| crystal | symmetry | functional | result |
|---|---|---|---|
| tetragonal PtNi3 | No. 139 | SevenNet-l3i5 (machine-learned potential) | unit-cell volume 194.2 Å³; number of formula units Z 4; volume per atom 12.14 Å³ |
| orthorhombic GaAlB2N4 | No. 38 | r²SCAN | cell volume 131.9 Å³; number of atoms in the cell 16 |
| monoclinic Ir2Ni2SiGe3 | No. 6 | GGA-PBEsol | unit cell volume 111.7 Å³; number of formula units Z 1 |
| cubic K4CaU3O12 | No. 229 | r²SCAN | cell volume V 636.4 Å³; number of formula units Z 2; volume per atom 15.91 Å³ |
| orthorhombic CoPt4Cu2 | No. 65 | r²SCAN | cell volume V (14 atoms) 193.5 Å³ |
| NiAs-type BaO | P63/mmc | GGA-PBEsol | volume of the conventional unit cell 79.44 Å³; number of atoms in the cell 4 |
| Ti2Mo2C3As2 | P-3m1 | r²SCAN | cell volume (Z = 1) 111.9 Å³ |
| tetragonal ScPtAu2 | No. 139 | r²SCAN | volume of the unit cell 136.6 Å³; number of formula units Z 2 |
| tetragonal TiNb2CN2 | No. 107 | r²SCAN | unit cell volume 126.7 Å³; number of formula units Z 2 |
| tetragonal AgHg2GaSe4 | No. 121 | PET-OMat-S (machine-learned potential) | volume of the unit cell (16 atoms) 451.9 Å³ |
| trigonal MgTa2S4 | No. 164 | r²SCAN+rVV10 | cell volume 122.5 Å³; number of atoms in the cell 7; volume per atom 17.50 Å³ |
| TiCoSi | F-43m | r²SCAN | volume of the unit cell 169.9 Å³; number of formula units Z 4 |
| PdAgCuSe4 | Imma | BEEF-vdW | volume of the conventional unit cell 638.3 Å³; number of atoms in the cell 28 |
| tetragonal Li2BrI | No. 123 | GGA-PBEsol | unit-cell volume 92.64 Å³; number of formula units Z 1 |
| cubic niobium (Nb) | No. 225 | WC | conventional cell volume (4 atoms) 72.96 Å³; volume per atom 18.24 Å³ |
| triclinic Sr16Co7MnTe8O48 | No. 2 | r²SCAN+U | conventional cell volume (80 atoms) 1014 Å³ |